- orthorhombic TaNbCN (Pmm2): r²SCAN volume of the unit cell (Z = 1) 44.57 Å³
- monoclinic MnGa2I2Cl6 (C2/m): r2SCAN+U+rVV10 unit cell volume 655.2 Å³, number of atoms in the cell 22
- rhombohedral In4GaAs4P (R3m): PET-OMAD-S (machine-learned potential) volume of the conventional unit cell (hexagonal axes) 798.1 Å³, number of formula units Z 3
- tetragonal KInH2F4 (I422): vdW-DF2 cell volume 242.5 Å³, number of atoms in the cell 16
- tetragonal Hf3TiO8 (P-4m2): PBEsol conventional cell volume 127.5 Å³, number of formula units Z 1
- hcp metallic lead (P6_3/mmc): PBEsol cell volume 59.39 Å³, number of atoms in the cell 2
- orthorhombic NaSrVO4 (Pnma): PBE+U unit cell volume 434.8 Å³, number of formula units Z 4
- rhombohedral Mg3HgB6O13 (R3m): r²SCAN cell volume (hexagonal axes, Z = 3) 648.6 Å³
- Ga3AlP4 (R3m): PBE0 cell volume V (hexagonal axes) 489.3 Å³, number of atoms in the cell 24
- tetragonal ScPt5As (P4/mmm): r2SCAN+rVV10 volume of the conventional unit cell 112.2 Å³, number of atoms in the cell 7
- trigonal V3PdSb3 (P3): r2SCAN+rVV10 unit-cell volume (Z = 10) 1361 Å³
- tetragonal MgMnCo4Au2N2 (I4/mmm): r²SCAN cell volume (Z = 2) 236.9 Å³
- tetragonal TaZr2CN2 (I4mm): PBEsol conventional cell volume (Z = 2) 139.1 Å³
- La2Rh2In (Cmce): SevenNet-l3i5 (machine-learned potential) (remark: doubtful: it relaxed to a cell whose proportions differ from the given one's by over 8%) conventional cell volume (20 atoms) 477.2 Å³
- Mo2Te3Se (P3m1): r2SCAN+rVV10 unit cell volume 145.9 Å³, number of atoms in the cell 6
- monoclinic ScS2 (P2_1/c): PET-OMat-S (machine-learned potential) volume of the conventional unit cell (Z = 4) 211.2 Å³
- hexagonal Al2Mo3N6 (P6_322): r²SCAN unit cell volume (22 atoms) 212.1 Å³
- rutile ruthenium(IV) oxide: r²SCAN cell volume V 62.56 Å³, number of atoms in the cell 6
- tetragonal ZrTaNi2Ge4 (P4mm): PET-OMat-S (machine-learned potential) unit cell volume 124.9 Å³, number of atoms in the cell 8
- C2N2O6S2 (C2/c): rVV10 unit cell volume 621.3 Å³, number of formula units Z 4, volume per atom 12.94 Å³
- orthorhombic NaInSn3Ge2 (P2_12_12): HSEsol unit cell volume 401.4 Å³, number of formula units Z 2
- K4BiPu3O12 (I4/mmm): r²SCAN cell volume (40 atoms) 632.8 Å³
- monoclinic CrNbS4 (P2/m): r2SCAN+rVV10 volume of the unit cell 118.0 Å³, number of atoms in the cell 6
- triclinic LiV4O5F7 (P1): r2SCAN+U conventional cell volume (17 atoms) 195.5 Å³